* intermetallic Hf5Rh2Au4Sn6 [Cm]: DFT-r2SCAN volume of the conventional unit cell (Z = 2) 776.6 Å³, volume per atom 22.84 Å³
* BaCu2S3SeSi [P1]: DFT-PBEsol cell volume 176.6 Å³, number of atoms in the cell 8
* HfSnO4 [I41md]: DFT-PBEsol cell volume V 295.7 Å³, number of formula units Z 4, volume per atom 12.32 Å³
* Au3In [Pmmn]: PET-OMAD-S (machine-learned potential) unit-cell volume (Z = 2) 142.8 Å³, volume per atom 17.85 Å³
* Ca3AlN3 [P4/mmm]: DFT-PBEsol cell volume 110.6 Å³, number of formula units Z 1
* rock-salt VC [Fm-3m]: DFT-PBEsol volume of the conventional unit cell 70.49 Å³, number of atoms in the cell 8
* Zr8CrCo15 [R-3m]: DFT-r2SCAN unit cell volume (hexagonal axes) 1015 Å³, number of formula units Z 3
* GaAl2N3 [P-3m1]: PET-OMAD-S (machine-learned potential) unit cell volume (Z = 1) 52.01 Å³
* IrV2O6 [C2/m]: DFT-r2SCAN cell volume (36 atoms) 364.3 Å³
* CaSn2Pb2S5 [Imm2]: PET-MAD-S 1.6 (machine-learned potential) unit cell volume (Z = 2) 508.6 Å³, volume per atom 25.43 Å³
* GeSn3O8 [Pmmm]: DFT-r2SCAN volume of the unit cell 137.7 Å³, number of formula units Z 1
* cesium lithium neptunium iodide Cs2LiNpI6 [R-3m]: r2SCAN+U unit cell volume (hexagonal axes, Z = 6) 2721 Å³, volume per atom 45.35 Å³
* scandium aluminum nitride ScAlN2 [R-3m]: DFT-PBE conventional cell volume (hexagonal axes) 120.0 Å³, number of formula units Z 3
* cesium rhodium hydride Cs3RhH6 [Fm-3m]: PET-MAD-S 1.6 (machine-learned potential) unit cell volume 748.8 Å³, number of atoms in the cell 40, volume per atom 18.72 Å³
* potassium sodium osmium oxide KNaOsO4 [I-4]: DFT-PBEsol unit cell volume 271.4 Å³, number of atoms in the cell 14
* RuRhPt4Al6 [I4/mmm]: DFT-HSE06 unit cell volume 336.1 Å³, number of atoms in the cell 24
* copper sulfide Cu2S3 [Fdd2]: r2SCAN+rVV10 unit cell volume (40 atoms) 726.4 Å³, volume per atom 18.16 Å³
* L12 FePt3: DFT-PBEsol unit cell volume (4 atoms) 57.27 Å³
* intermetallic Ba2NiHg [R3m]: DFT-r2SCAN unit-cell volume (hexagonal axes) 469.0 Å³, number of formula units Z 3
* Co6Ge4Si2Zr [P-6m2]: optB88-vdW unit-cell volume 169.0 Å³, number of formula units Z 1
* lithium tantalum sulfide LiTaS3 [Pnma]: DFT-PBEsol unit cell volume (Z = 4) 364.5 Å³, volume per atom 18.22 Å³
* intermetallic ZnScZr2 [P4mm]: MACE-MPA-0 (machine-learned potential) conventional cell volume 84.41 Å³, number of atoms in the cell 4, volume per atom 21.10 Å³
* 1T-Te2Ti: DFT-PBE unit cell volume 83.21 Å³, number of atoms in the cell 3
* molybdenum rhenium sulfide MoReS4 [Cm]: DFT (LDA) cell volume (12 atoms) 199.5 Å³
* Al2Ge7Se [I-4m2]: r2SCAN+rVV10 cell volume (20 atoms) 461.8 Å³, volume per atom 23.09 Å³
* rock-salt AsSn [Fm-3m]: DFT-PBEsol cell volume 186.5 Å³, number of formula units Z 4, volume per atom 23.31 Å³
* Hf2TiN3 [P21/m]: DFT-PBEsol unit-cell volume (12 atoms) 129.2 Å³, volume per atom 10.77 Å³
* ISbSr2 [Fd-3m]: r2SCAN+rVV10 cell volume V (64 atoms) 2518 Å³, volume per atom 39.34 Å³
* NaBa2Sr2SiS4 [I-4]: DFT-r2SCAN volume of the conventional unit cell 2346 Å³, number of formula units Z 8
* Cd5S3Te2 [Imm2]: DFT-HSE06 volume of the conventional unit cell (20 atoms) 581.2 Å³, volume per atom 29.06 Å³
* ZrNb2WN4 [P3m1]: DFT-PBEsol conventional cell volume 84.78 Å³, number of atoms in the cell 8
* ilmenite-type LiNbO3: DFT (LDA) volume of the conventional unit cell (hexagonal axes) 319.4 Å³, number of atoms in the cell 30, volume per atom 10.65 Å³